DFT results

| formula | symmetry | case | lab value | method | γel [mJ/(mol K²)] |
|---|---|---|---|---|---|
| V3In | Pm-3n | - | - | PBEsol+DMFT | 35.816 |
| tetragonal Sc4RuIr3 | I4/mmm, No. 139 | - | - | PBEsol+DMFT | 5.816 |
| triclinic TiW7O16 | P1, No. 1 | - | - | PBEsol+DMFT | 21.79 |
| monoclinic FeWS2Se2 | C2/m, No. 12 | - | - | PBEsol+DMFT | 41.202 |
| trigonal Fe2CoNi3 | P-3m1, No. 164 | - | - | PBEsol+DMFT | 107.28 |
| trigonal LiTiTe2 | P-3m1, No. 164 | on the lattice of LiScTe2 | - | PBEsol+DMFT | 25.792 |
| monoclinic La2Rh2Ag | P2/m, No. 10 | - | - | PBEsol+DMFT | 6.965 |
| Ti3Au | P4/mmm | on the lattice of Zr3Au | - | PBEsol+DMFT | 19.948 |
| tetragonal Zr4CrFe3 | P4/mmm, No. 123 | on the lattice of Ti4CrFe3 | - | PBEsol+DMFT | 17.688 |
| orthorhombic HfRh | Cmcm, No. 63 | - | HfRh (phase not stated): Sommerfeld coefficient 2.5 mJ/(mol K²) (annealed 2 h at 1300 °C, low-temperature specific heat) | PBEsol+DMFT | 2.696 |
| tetragonal Co3Ni2Cu | P4mm, No. 99 | - | - | PBEsol+DMFT | 99.42 |
| VP | Cmcm | - | - | PBEsol+DMFT | 4.718 |